Zn2SeS in R3m, no. 160, holes in the valence band; r²SCAN + spin-orbit coupling; maximum PF/τ at 300 K 6.6 ×10¹⁰ W/(m K² s); maximum PF/τ at 600 K 22 ×10¹⁰ W/(m K² s); maximum PF/τ at 900 K 45 ×10¹⁰ W/(m K² s)
CaCO3 in P321, no. 150, n-type carriers; r²SCAN + spin-orbit coupling; (S²σ/τ)_max at T = 300 K subject to abs(S) ≥ 100 μV/K 7.2 ×10¹⁰ W/(m K² s)
Zn3Al2Te6 in R3, no. 146, n-type carriers; r²SCAN + spin-orbit coupling; maximum PF/τ at 300 K 40 ×10¹⁰ W/(m K² s); maximum PF/τ at 600 K 76 ×10¹⁰ W/(m K² s); maximum PF/τ at 900 K 110 ×10¹⁰ W/(m K² s)
MgZnSeS in R3m, no. 160, n-type carriers; r²SCAN + spin-orbit coupling; maximum PF/τ at 300 K 1.7 ×10¹⁰ W/(m K² s); maximum PF/τ at 600 K 4.8 ×10¹⁰ W/(m K² s); maximum PF/τ at 900 K 8.6 ×10¹⁰ W/(m K² s)
LaP2 in Cc, no. 9, n-type carriers; HSE06 + spin-orbit coupling; maximum PF/τ at 300 K 3.4 ×10¹⁰ W/(m K² s); maximum PF/τ at 600 K 10 ×10¹⁰ W/(m K² s); maximum PF/τ at 900 K 17 ×10¹⁰ W/(m K² s)
Rb3As in P63/mmc, electrons; r²SCAN + spin-orbit coupling (remark: The undoped crystal's own electrons and holes change the coefficient by 10 μV/K or more up to 10¹⁸ per cm³ at 300 K, up to 10¹⁹ at 600 K and up to 10¹⁹ at 900 K, and the second set's often at heavier doping and lower temperature too. Those values hang on the gap, and on giving electrons and holes the same relaxation time. r2SCAN usually makes a gap too narrow. HSE06 gives these bands a gap of 0.39 eV); maximum PF/τ at 300 K 1.5 ×10¹⁰ W/(m K² s); maximum PF/τ at 600 K 4.0 ×10¹⁰ W/(m K² s); maximum PF/τ at 900 K 7.6 ×10¹⁰ W/(m K² s)
LiBaP in P63/mmc, no. 194, holes in the valence band; r²SCAN + spin-orbit coupling; (S²σ/τ)_max at T = 300 K subject to abs(S) ≥ 100 μV/K 6.9 ×10¹⁰ W/(m K² s)
Suzuki-type Li6MgBr8 in Fm-3m, no. 225, n-type carriers; HSE06 + spin-orbit coupling; maximum PF/τ at 300 K 2.4 ×10¹⁰ W/(m K² s); maximum PF/τ at 600 K 6.6 ×10¹⁰ W/(m K² s); maximum PF/τ at 900 K 12 ×10¹⁰ W/(m K² s)
MgZn2TeO6 in C2/c, no. 15, holes in the valence band; HSE06 + spin-orbit coupling; maximum PF/τ at 300 K 23 ×10¹⁰ W/(m K² s); maximum PF/τ at 600 K 29 ×10¹⁰ W/(m K² s); maximum PF/τ at 900 K 30 ×10¹⁰ W/(m K² s)
wurtzite-stannite Cu2ZnGeS4 in Pmn21, no. 31, n-type carriers; HSE06 + spin-orbit coupling; (S²σ/τ)_max at T = 300 K subject to abs(S) ≥ 100 μV/K 1.9 ×10¹⁰ W/(m K² s); (S²σ/τ)_max at T = 600 K subject to abs(S) ≥ 100 μV/K 19 ×10¹⁰ W/(m K² s)
InOF in Fddd, no. 70, holes in the valence band; HSE06 + spin-orbit coupling; maximum PF/τ at 300 K 21 ×10¹⁰ W/(m K² s); maximum PF/τ at 600 K 44 ×10¹⁰ W/(m K² s); maximum PF/τ at 900 K 61 ×10¹⁰ W/(m K² s)
brannerite-type MgV2O6, n-type carriers; HSE06 + spin-orbit coupling; maximum PF/τ at 300 K 25 ×10¹⁰ W/(m K² s); maximum PF/τ at 600 K 44 ×10¹⁰ W/(m K² s); maximum PF/τ at 900 K 52 ×10¹⁰ W/(m K² s)
Cu3PSe3S in Cm, electrons; r²SCAN + spin-orbit coupling (remark: The undoped crystal's own electrons and holes change the coefficient by 10 μV/K or more up to 10¹⁸ per cm³ at 600 K and up to 10¹⁹ at 900 K, and the second set's often at heavier doping and lower temperature too. Those values hang on the gap, and on giving electrons and holes the same relaxation time. r2SCAN usually makes a gap too narrow. HSE06 gives these bands a gap of 1.10 eV); maximum PF/τ at 300 K 5.1 ×10¹⁰ W/(m K² s); maximum PF/τ at 600 K 19 ×10¹⁰ W/(m K² s); maximum PF/τ at 900 K 36 ×10¹⁰ W/(m K² s)
SnP3O9 in P312, no. 149, holes in the valence band; HSE06 + spin-orbit coupling (remark: The holes are so heavy that they may hop rather than move in bands, which the calculation assumes); maximum PF/τ at 300 K 0.65 ×10¹⁰ W/(m K² s); maximum PF/τ at 600 K 0.33 ×10¹⁰ W/(m K² s); maximum PF/τ at 900 K 0.22 ×10¹⁰ W/(m K² s)
BaZnTe2O7 in Ama2, holes; HSE06 + spin-orbit coupling; maximum PF/τ at 300 K 13 ×10¹⁰ W/(m K² s); maximum PF/τ at 600 K 23 ×10¹⁰ W/(m K² s); maximum PF/τ at 900 K 27 ×10¹⁰ W/(m K² s)
InS in P-6m2, no. 187, holes in the valence band; r²SCAN + spin-orbit coupling; maximum PF/τ at 300 K 6.5 ×10¹⁰ W/(m K² s); maximum PF/τ at 600 K 15 ×10¹⁰ W/(m K² s)
Ba3P4 in Fdd2, holes; HSE06 + spin-orbit coupling; (S²σ/τ)_max at T = 300 K subject to abs(S) ≥ 100 μV/K 8.1 ×10¹⁰ W/(m K² s)
orthorhombic LaTaO4, holes in the valence band; r²SCAN + spin-orbit coupling; maximum PF/τ at 300 K 18 ×10¹⁰ W/(m K² s); maximum PF/τ at 600 K 28 ×10¹⁰ W/(m K² s); maximum PF/τ at 900 K 33 ×10¹⁰ W/(m K² s)
K3Ta(O2)4 in I-42m, no. 121, holes in the valence band; HSE06 + spin-orbit coupling (remark: The holes are so heavy that they may hop rather than move in bands, which the calculation assumes); maximum PF/τ at 300 K 11 ×10¹⁰ W/(m K² s); maximum PF/τ at 600 K 12 ×10¹⁰ W/(m K² s); maximum PF/τ at 900 K 11 ×10¹⁰ W/(m K² s)
NaCl-type SrO, n-type carriers; r²SCAN + spin-orbit coupling; maximum PF/τ at 300 K 11 ×10¹⁰ W/(m K² s); maximum PF/τ at 600 K 30 ×10¹⁰ W/(m K² s); maximum PF/τ at 900 K 55 ×10¹⁰ W/(m K² s)
Ba4SrO5 in I4/m, no. 87, holes in the valence band; HSE06 + spin-orbit coupling; (S²σ/τ)_max at T = 300 K subject to abs(S) ≥ 100 μV/K 20 ×10¹⁰ W/(m K² s)
Ba2Si5N8 in Pmn21, electrons; r²SCAN + spin-orbit coupling; maximum PF/τ at 900 K 34 ×10¹⁰ W/(m K² s)
Sn3GeTe4 in R3m, no. 160, holes in the valence band; r²SCAN + spin-orbit coupling (remark: The undoped crystal's own electrons and holes change the coefficient by 10 μV/K or more up to 10¹⁸ per cm³ at 300 K, up to 10¹⁹ at 600 K and up to 10¹⁹ at 900 K, and the second set's often at heavier doping and lower temperature too. Those values hang on the gap, and on giving electrons and holes the same relaxation time. r2SCAN usually makes a gap too narrow. HSE06 gives these bands a gap of 0.17 eV); (S²σ/τ)_max at T = 300 K subject to abs(S) ≥ 100 μV/K 17 ×10¹⁰ W/(m K² s)
ZrSnF6 in Fm-3m, no. 225, holes in the valence band; HSE06 + spin-orbit coupling; maximum PF/τ at 300 K 14 ×10¹⁰ W/(m K² s); maximum PF/τ at 600 K 34 ×10¹⁰ W/(m K² s); maximum PF/τ at 900 K 48 ×10¹⁰ W/(m K² s)
Sr2Ca2BiSbO in I4mm, no. 107, n-type carriers; r²SCAN + spin-orbit coupling (remark: The undoped crystal's own electrons and holes change the coefficient by 10 μV/K or more up to 10¹⁸ per cm³ at 900 K, and the second set's often at heavier doping and lower temperature too. Those values hang on the gap, and on giving electrons and holes the same relaxation time. r2SCAN usually makes a gap too narrow. HSE06 gives these bands a gap of 0.90 eV); (S²σ/τ)_max at T = 900 K subject to abs(S) ≥ 100 μV/K 13 ×10¹⁰ W/(m K² s)
vacancy-ordered double perovskite Cs2SnCl6, n-type carriers; r²SCAN + spin-orbit coupling; maximum PF/τ at 300 K 3.0 ×10¹⁰ W/(m K² s); maximum PF/τ at 600 K 8.0 ×10¹⁰ W/(m K² s); maximum PF/τ at 900 K 13 ×10¹⁰ W/(m K² s)
Ag3SbS4 in I-42m, holes; HSE06 + spin-orbit coupling; maximum PF/τ at 300 K 21 ×10¹⁰ W/(m K² s); maximum PF/τ at 600 K 55 ×10¹⁰ W/(m K² s); maximum PF/τ at 900 K 76 ×10¹⁰ W/(m K² s)
CdSnSbAs in I212121, holes; HSE06 + spin-orbit coupling; (S²σ/τ)_max at T = 600 K subject to abs(S) ≥ 100 μV/K 14 ×10¹⁰ W/(m K² s); (S²σ/τ)_max at T = 900 K subject to abs(S) ≥ 100 μV/K 30 ×10¹⁰ W/(m K² s)
BaSrMgBi2 in Cmc21, no. 36, n-type carriers; r²SCAN + spin-orbit coupling (remark: The undoped crystal's own electrons and holes change the coefficient by 10 μV/K or more up to 10¹⁹ per cm³ at 600 K and up to 10¹⁹ at 900 K, and the second set's often at heavier doping and lower temperature too. Those values hang on the gap, and on giving electrons and holes the same relaxation time. r2SCAN usually makes a gap too narrow. HSE06 gives these bands a gap of 0.32 eV); (S²σ/τ)_max at T = 600 K subject to abs(S) ≥ 100 μV/K 9.3 ×10¹⁰ W/(m K² s); (S²σ/τ)_max at T = 900 K subject to abs(S) ≥ 100 μV/K 18 ×10¹⁰ W/(m K² s)
ZrOS in P213, no. 198, n-type carriers; r²SCAN + spin-orbit coupling; maximum PF/τ at 300 K 19 ×10¹⁰ W/(m K² s); maximum PF/τ at 600 K 42 ×10¹⁰ W/(m K² s); maximum PF/τ at 900 K 58 ×10¹⁰ W/(m K² s)
monticellite (CaMgSiO4) in Pnma, holes; r²SCAN + spin-orbit coupling; maximum PF/τ at 300 K 14 ×10¹⁰ W/(m K² s); maximum PF/τ at 600 K 23 ×10¹⁰ W/(m K² s); maximum PF/τ at 900 K 25 ×10¹⁰ W/(m K² s)
BaGe2F6 in C2/c, no. 15, n-type carriers; HSE06 + spin-orbit coupling; maximum PF/τ at 300 K 19 ×10¹⁰ W/(m K² s); maximum PF/τ at 600 K 28 ×10¹⁰ W/(m K² s); maximum PF/τ at 900 K 32 ×10¹⁰ W/(m K² s)